Al$_4$GaPSb$_4$ (space group R3m, no. 160), biaxial ε$_∥$ = +2%, (0001) plane by PBEsol (remark: without LO-TO splitting) -> highest phonon wavenumber at q = 0 (without LO–TO splitting) 409 cm⁻¹
Cu3Sn (space group Pm-3m) by r2SCAN -> Im ε$_{inter}$ at ħω = 0.5 eV 14, Im ε$_{inter}$ at ħω = 0.75 eV 17, Im ε$_{inter}$ at ħω = 1 eV 32, Im ε$_{inter}$ at ħω = 1.25 eV 31, Im ε$_{inter}$ at ħω = 1.5 eV 23, Im ε$_{inter}$ at ħω = 2 eV 8.5
MnAsSe (space group Pmn2$_1$, no. 31) by r2SCAN with spin–orbit coupling -> orbital moment μ$_L$ of Se for b-axis magnetisation 0.000 Bohr magnetons, orbital moment per Se atom (M ∥ c) 0.003 Bohr magnetons
Hf2Ni3Au (space group P4mm) by r2SCAN -> lightness in the CIE L*a*b* color space 70, CIELAB a* 1, CIELAB yellow-blue coordinate b* -6, chroma C* 6